According to r2SCAN, rhombohedral NaLaS2 (space group R-3m, #166) has a mass per unit volume of 3.67 g/cc, an E_compound − E_competing phases of -59 meV/atom and a cohesive energy of 4.86 eV per atom.

At the r2SCAN level, Gd3Ni (space group Cmcm) shows a net spin moment of 5.99 μB per atom.

According to r2SCAN, PaN2 (space group C2/m) has a net spin moment of 0.00 μB per atom.

According to PBE, tetragonal GdBi2O4Cl (space group P4/mmm, #123) has a shear elastic modulus of 29 GPa and a Young's modulus (Y) of 76 GPa.

At the PBEsol level, cubic Ga4NAs3 (space group P-43m, #215) shows a mass per unit volume of 5.548 g/cc, an avg. NN distance rNN of 2.199 Å, a cell parameter a of 5.371 Å and an average N-site bond length (4 nearest neighbors) of 2.062 Å.

At the r2SCAN level, BAs with 10^18.5 beryllium dopant atoms per cubic centimetre, synthesized at 900 °C with the anion share set to 1 (remark: an upper limit) shows a log10 of the compensating charge concentration in cm⁻³ of 12.

At the PBEsol level, SiO2: α-quartz with 2 H added, in charge state +2, structure c4cf99 shows a relative energy (starting structure = 0) of -0.14 eV.

According to PET-OMAD-S (machine-learned potential), hexagonal LiPd (space group P-6m2, #187) has a second-order elastic constant C44 of 24.53 GPa, a Poisson's ratio (Hill) of 0.307, a polycrystalline longitudinal elastic wave velocity vl of 4.576 km/s, a transverse wave speed cT in a polycrystalline solid of 2.415 km/s and an elastic Debye temperature θD of 337.8 K.

At the HSE06 level, K3AlH6 (space group Fm-3m) shows a net spin moment of 0.00 μB per atom.

At the r2SCAN level, Ag (at 15 GPa) shows a λep of 0.097 and an electron MFP at room temperature of 69.45 nm. When Ag (Fm-3m) at ambient pressure is measured, the electron–phonon coupling constant is 0.1 (empirical, from tunnelling, Tc and specific heat).

According to PET-OMAD-S+D3(BJ) (machine-learned potential), a sheet of CdCl2 (space group R-3m) (3 layers) has an energy of cleavage of 0.29 J m⁻².

At the r2SCAN level, tetragonal LaPdAuSn2 (space group P4/nmm, #129) shows a calculated band gap of 0.00 eV.

At the r2SCAN+D4 level, rhombohedral Mo3S4Br4 (space group R3m, #160) shows a mass per unit volume of 4.81 g/cc and an E_compound − E_competing phases of -12 meV/atom.

According to r2SCAN+rVV10, the (301) surface of Cs2PdBr4 (space group I4/mmm) has a surface energy of 0.19 J m⁻².

According to PBE, hexagonal CaPt2Al3 (space group P6/mmm, #191) has a net spin moment of 0.00 μB per atom.

According to PBEsol, tetragonal Li5Pd2Ga (space group P-4m2, #115) has a net spin moment of 0.00 μB per atom.

At the PBEsol level, rhombohedral KLaS2 (space group R-3m, #166) (remark: without LO-TO splitting) shows a highest optical phonon frequency at Γ of 238 cm^-1.

According to DD-r2SCANH with spin-orbit coupling, monoclinic Ag6Si2O7 (space group P2/c, #13) has a calculated band gap of 1.95 eV.

According to PBEsol, Zn2STe (space group P3m1) (-2% biaxial strain in the (0001) plane) has a cell parameter a of 3.955 Å, a length of lattice vector c of 6.724 Å, a mass per unit volume of 5.295 g/cc, an avg. NN distance rNN of 2.382 Å, a minimum distance from Te to its nearest neighbors of 2.543 Å and a largest Te–ligand distance in the first coordination shell of 2.625 Å.

At the PBE level, PrPtIn (space group Pnma) shows a cell volume per atom of 23.8 Å³/atom.

At the PBEsol level, platinum substituting for osmium (Pt_{Os}) in hexagonal LuOs3B2 (space group P6/mmm, #191) (1 in 18) shows a substitution energy of -0.77 eV.

At the HSE06 level, orthorhombic Ag2PdO2 (space group Immm, #71) shows a calculated band gap of 0.99 eV.

At the r2SCAN level, hexagonal LiSrPd (space group P-6m2, #187) shows an enthalpy of formation of -0.36 eV per atom.

According to r2SCAN, orthorhombic Sr3Ag2O6 (space group Pmmm, #47) has an enthalpy of formation of -1.78 eV per atom.